First-principles data

compound & symmetry & functional & result \\
\hline
half-Heusler ScPdSb & - & r²SCAN & unit cell volume (Z = 4) 255.6 Å³ \\
hexagonal SiO2 & P6322, No. 182 & GGA-PBE & unit cell volume 194.4 Å³; number of atoms in the cell 12; volume per atom 16.20 Å³ \\
monoclinic K2SrCeO4 & P2/m, No. 10 & r²SCAN & conventional cell volume 141.0 Å³; number of formula units Z 1 \\
rhombohedral Fe2Ni3 & R-3m, No. 166 & GGA-PBEsol & cell volume V (hexagonal axes) 160.3 Å³; number of atoms in the cell 15 \\
orthorhombic ScInGa2O6 & Imm2, No. 44 & HSE & unit-cell volume (Z = 4) 450.0 Å³ \\
SnB2O3F2 & Cm & r2SCAN+rVV10 & unit cell volume (Z = 2) 162.6 Å³; volume per atom 10.16 Å³ \\
cubic Ca3Au3Sb4 & I-43d, No. 220 & GGA-PBE & volume of the conventional unit cell 1049 Å³; number of formula units Z 4 \\
trigonal Cs2AgIrCl6 & P-3m1, No. 164 & MS-PBEl & cell volume V 335.2 Å³; number of formula units Z 1 \\
tetragonal Sr2MnO3Cl & P4/nmm, No. 129 & GGA-PBE & unit cell volume 227.9 Å³; number of atoms in the cell 14; volume per atom 16.28 Å³ \\
L10 FePt & - & RPBE & cell volume V 28.76 Å³; number of formula units Z 1 \\
YRhSb & P-62m & r²SCAN & conventional cell volume (Z = 3) 189.3 Å³; volume per atom 21.03 Å³ \\
KCaCO3F & P-6m2 & CHGNet 0.3.0 (machine-learned potential) & volume of the unit cell 103.5 Å³; number of formula units Z 1; volume per atom 14.79 Å³ \\
BaSrSn2Se4 & P2/m & OFR2 & unit cell volume 238.5 Å³; number of formula units Z 1; volume per atom 29.81 Å³ \\
orthorhombic SnSi3O8 & Immm, No. 71 & rigid-ion Morse (force field) & cell volume V (24 atoms) 222.0 Å³ \\
cubic CoNiSi & F-43m, No. 216 & GGA-PBE & unit-cell volume 155.4 Å³; number of atoms in the cell 12 \\
CsSbSe2 & P21/c & PBE0 & volume of the conventional unit cell (16 atoms) 600.2 Å³ \\